DFT results

EuPo (space group Fm-3m) | PBEsol | unit cell volume (8 atoms): 280.2 Å³
SnGeC2 (space group P-4m2) | PBEsol | volume of the unit cell (4 atoms): 55.29 Å³ | volume per atom: 13.82 Å³
MgLa2Y (space group P4mm) | SevenNet-l3i5 (machine-learned potential) | volume of the conventional unit cell (4 atoms): 129.8 Å³
NaKCl2 (space group R-3m) | LAK | unit cell volume (hexagonal axes): 307.0 Å³ | number of formula units Z: 3
Li2Sc2TiRu3O12 (space group P1) | PBEsol (remark: doubtful) | volume of the unit cell (Z = 1): 199.5 Å³ | volume per atom: 9.974 Å³
AgIn2PTe2 (space group I-4m2) | PBEsol (remark: doubtful: it relaxed to a cell whose proportions differ from the given one's by over 8%) | unit-cell volume: 363.4 Å³ | number of formula units Z: 2
SrAu2 (space group P6/mmm) | PBEsol | unit cell volume: 73.96 Å³ | number of atoms in the cell: 3 | volume per atom: 24.65 Å³
Ag5InF8 (space group I-4) | PBEsol | unit-cell volume (Z = 2): 366.0 Å³
TaAl2 (space group Fddd) | PET-OMat-S (machine-learned potential) | volume of the unit cell (Z = 8): 399.9 Å³
BAsS3 (space group P213) | r2SCAN | conventional cell volume (20 atoms): 613.6 Å³
rock-salt InN (space group Fm-3m) | PBEsol | cell volume (Z = 4): 99.92 Å³
SnPO3F (space group P2_1/c) | r²SCAN+rVV10 | cell volume V (24 atoms): 347.3 Å³
Lu2OsIr3 (space group P6_3/mmc) | r²SCAN+rVV10 | volume of the conventional unit cell: 205.0 Å³ | number of formula units Z: 2 | volume per atom: 17.08 Å³
Au6InSb (space group I4/mmm) | r2SCAN | cell volume (16 atoms): 309.3 Å³ | volume per atom: 19.33 Å³
LiMgPtSn (space group F-43m) | PET-OMAD-S (machine-learned potential) | unit-cell volume (Z = 4): 263.8 Å³ | volume per atom: 16.49 Å³
MgZn4SSe4 (space group I-4m2) | HSE06 | cell volume (20 atoms): 461.8 Å³
Ru2SbAsS2 (space group P2_1) | PBEsol | unit cell volume (Z = 2): 204.9 Å³
Ca2Pd4As3Sb (space group P-4m2) | PBEsol | unit cell volume (10 atoms): 194.2 Å³
ZnAl2O4 spinel (space group Fd-3m) | PBEsol | unit cell volume: 529.6 Å³ | number of formula units Z: 8
Ag3RhCl6 (space group R3) | r2SCAN | unit cell volume (hexagonal axes, Z = 3): 703.2 Å³ | volume per atom: 23.44 Å³
TaW2Ga (space group P4/mmm) | PET-OMAD-S (machine-learned potential) | cell volume: 63.15 Å³ | number of formula units Z: 1
SmAg2Si2 (space group I4/mmm) | r2SCAN | unit cell volume: 187.7 Å³ | number of formula units Z: 2
TiN (space group P63/mmc) | PBEsol | conventional cell volume: 43.77 Å³ | number of atoms in the cell: 4
rutile NiF2 (space group P42/mnm) | PET-OMat-S (machine-learned potential) | unit cell volume: 69.05 Å³ | number of atoms in the cell: 6